Task: estimate the PBE result for Cd3AgPt3Co in P4mm, no. 99.
Answer: unit cell volume 136.9 Å³ and number of formula units Z 1

Q: What does MACE-MPA-0 (machine-learned potential) give for Cd5Y in F-43m, no. 216?
A: The unit cell volume is 569.2 Å³ and the number of formula units Z is 4.

Task: estimate the PET-OMAD-S+D3(BJ) (machine-learned potential) result for empressite (AgTe) (remark: doubtful: it relaxed to a cell whose proportions differ from the given one's by over 8%).
Answer: unit cell volume (Z = 16) 737.1 Å³

Q: What does PBEsol give for BeOs3Y2 in R-3m, no. 166?
A: The unit cell volume (hexagonal axes, Z = 3) is 299.9 Å³.

Q: What does HSEsol give for VTa5 in P4/mmm, no. 123?
A: The unit cell volume (Z = 1) is 101.8 Å³.

Task: estimate the PBEsol result for Ti2HF in P-4m2, no. 115.
Answer: unit cell volume 44.08 Å³, number of formula units Z 1 and volume per atom 11.02 Å³

Task: estimate the r2SCAN result for TcGaSi in I4mm.
Answer: unit cell volume 81.00 Å³ and number of atoms in the cell 6

Task: estimate the r2SCAN result for Zr3O in C2/m, no. 12.
Answer: unit cell volume (16 atoms) 288.3 Å³ and volume per atom 18.02 Å³

Task: estimate the PBE result for MnCuF4 in I4/mcm, no. 140.
Answer: unit cell volume (Z = 4) 279.8 Å³

Q: What does PBE give for Ni3Cs2Se4 in Fmmm, no. 69?
A: The unit cell volume is 1025 Å³, the number of atoms in the cell is 36 and the volume per atom is 28.46 Å³.

Task: estimate the SOGGA result for Ba2PtAgN in P4/mmm.
Answer: unit cell volume (5 atoms) 122.5 Å³ and volume per atom 24.49 Å³

Task: estimate the PBEsol result for Sr2ScTaO6 in P4/mmm.
Answer: unit cell volume 132.0 Å³ and number of formula units Z 1

Task: estimate the SevenNet-0 (machine-learned potential) result for In2Li2Rb3CsCl12 in R3m, no. 160.
Answer: unit cell volume (hexagonal axes) 1709 Å³ and number of formula units Z 3

Q: What does PBE give for Bi2SrRbO6 in Fm-3m, no. 225?
A: The unit cell volume is 642.0 Å³ and the number of formula units Z is 4.

Task: estimate the r2SCAN result for Ba24InSb7B8O24 in P-3m1, no. 164.
Answer: unit cell volume 1599 Å³ and number of atoms in the cell 64

Task: estimate the HSE06 result for ZnCdMg2S4 in I-42m, no. 121.
Answer: unit cell volume 361.9 Å³, number of atoms in the cell 16 and volume per atom 22.62 Å³

Q: What does r2SCAN give for Fe2YP2 in I4/mmm, no. 139?
A: The unit cell volume (Z = 2) is 139.1 Å³ and the volume per atom is 13.91 Å³.

Q: What does PBE give for YAu4Al8 in I4/mmm?
A: The unit cell volume (26 atoms) is 462.6 Å³ and the volume per atom is 17.79 Å³.

Q: What does LDA give for CrB-type YGe in Cmcm, no. 63?
A: The unit cell volume (Z = 4) is 171.1 Å³ and the volume per atom is 21.38 Å³.

Q: What does r2SCAN+rVV10 give for In3AgCs2F12 in R-3m, no. 166?
A: The unit cell volume (hexagonal axes, Z = 3) is 980.1 Å³ and the volume per atom is 18.15 Å³.

Task: estimate the HSE06 result for Ni4PdCoPt2Si4 in I4mm, no. 107.
Answer: unit cell volume 290.3 Å³ and number of formula units Z 2

Q: What does PET-OMAD-S (machine-learned potential) give for Zn2STe in P3m1, no. 156?
A: The unit cell volume (4 atoms) is 93.99 Å³.

Task: estimate the r2SCAN result for AuK2P in Cmcm, no. 63.
Answer: unit cell volume (Z = 4) 448.2 Å³

Q: What does rigid-ion Morse (force field) give for GeSiO4 in F-43m, no. 216?
A: The unit cell volume (24 atoms) is 452.7 Å³ and the volume per atom is 18.86 Å³.